Calculated properties

[r2SCAN] hexagonal Zr₂NiZn₃ (P6₃/mmc, no. 194): net magnetization = 0.33 μB/atom
[r2SCAN] orthorhombic NaCd₂ZnF₈ (Cmmm, no. 65): net magnetization = 0.00 μB/atom
[r2SCAN+rVV10] C38-type MnAlGe, (110) in-plane biaxial strain of -1%: net magnetization = 0.77 μB/atom [measured: unstrained MnAlGe (Cu2Sb type, P4/nmm): saturation moment per atom = 0.567 μB]
[LDA] orthorhombic CdMnOS (Pmmn, no. 59), moments aligned in the same direction: net magnetization = 0.85 μB/atom
[r2SCAN] tetragonal Sr₅Tl₃ (I4/mcm, no. 140): net magnetization = 0.00 μB/atom
[rev-vdW-DF2] rhombohedral FeCl₂F₆ (R3̄, no. 148): net magnetization = 0.22 μB/atom
[LDA] LaCrSi2 (Cmcm) (remark: not the ground state): net magnetization = 0.33 μB/atom
[r2SCAN] hexagonal NaBeSb (P6₃/mmc, no. 194): net magnetization = 0.00 μB/atom
[r2SCAN] monoclinic Li₂ScOsO₆ (P2₁/c, no. 14): net magnetization = 0.10 μB/atom
[r2SCAN+rVV10] orthorhombic Be₃TeS₂ (Cmc2₁, no. 36): net magnetization = 0.00 μB/atom
[r2SCAN] Li2Ca3LaNi2N4 (P-4): net magnetization = 0.08 μB/atom
[r2SCAN] monoclinic Zr₂CuPdAl₂ (C2/m, no. 12) (remark: doubtful: two programs disagree under PBEsol): net magnetization = 0.34 μB/atom
[r2SCAN+U] tetragonal Cs₂NpF₈ (I4/mmm, no. 139): net magnetization = 0.09 μB/atom
[r2SCAN] orthorhombic U₃Co₂Si₇ (Cmmm, no. 65): net magnetization = 0.00 μB/atom
[r2SCAN+U] SrV(AsO4)2 (C2/m): net magnetization = 0.00 μB/atom
[r2SCAN] YTiRuO6 (P312): net magnetization = 0.00 μB/atom
[r2SCAN] rhombohedral Ca₂SiO₄ (R3̄, no. 148): net magnetization = 0.00 μB/atom
[r2SCAN] hexagonal Ca₃SbBO₃ (P6₃/mmc, no. 194): net magnetization = 0.00 μB/atom
[r2SCAN+U+rVV10] trigonal K₃Ag₂MnCl₈ (P3̄m1, no. 164): net magnetization = 0.29 μB/atom
[r2SCAN] orthorhombic Ti₆WSn (Amm2, no. 38): net magnetization = 0.00 μB/atom
[r2SCAN] hexagonal MgAu₂Ga (P6₃/mmc, no. 194): net magnetization = 0.00 μB/atom
[HSEsol] CsPb2Po(CO3)F (R3m): net magnetization = 0.00 μB/atom
[r2SCAN] orthorhombic Mg₄Si (Pmmm, no. 47): net magnetization = 0.00 μB/atom
[optB88-vdW] orthorhombic Mn₂IrB₂ (Cmmm, no. 65): net magnetization = 1.03 μB/atom